Calculated properties

fluorite-type CoSi2 [Fm-3m] / PBEsol / crystallographic density Dx: 5.10 g/cm3 / density of states at the Fermi level: 0.33 per eV per atom [measured: density = 4.92 g/cm³ (CaF2 type)]
CrVO4-type TlPO4 / r2SCAN+rVV10 / crystallographic density Dx: 6.44 g/cm3 / E_compound − E_competing phases: -34 meV/atom / cohesive energy of the solid: 4.69 eV/atom
CrGaSe2 [R-3m] / r2SCAN+rVV10 / crystallographic density Dx: 5.77 g/cm3 / E_compound − E_competing phases: 147 meV/atom / cohesive energy of the solid: 3.61 eV/atom / density of states at the Fermi level: 0.37 per eV per atom
MnRbCs2Cl6 [P-1] / r2SCAN+rVV10 / crystallographic density Dx: 3.32 g/cm3 / E_compound − E_competing phases: 17 meV/atom / cohesive energy of the solid: 3.39 eV/atom
MoTi2HfO8 [Cmmm] / PBEsol / crystallographic density Dx: 6.236 g/cm3 / mean nearest-neighbour distance: 1.979 angstrom / lattice parameter a: 6.599 angstrom / unit-cell parameter b: 6.649 angstrom / c lattice constant: 6.047 angstrom / avg. NN distance at the Mo site (6 neighbors): 1.992 angstrom
Pd3Tl2Te2 [R-3m] / r2SCAN / crystallographic density Dx: 9.94 g/cm3 / E_compound − E_competing phases: 28 meV/atom / cohesive energy of the solid: 3.33 eV/atom / density of states at the Fermi level: 0.40 per eV per atom
MoRh2O6 [P42/mnm] / r2SCAN+U / crystallographic density Dx: 6.85 g/cm3 / E_compound − E_competing phases: -36 meV/atom / density of states at the Fermi level: 0.18 per eV per atom
BeLaCl5 [P-1] / r2SCAN+rVV10 / crystallographic density Dx: 3.06 g/cm3 / cohesive energy of the solid: 4.41 eV/atom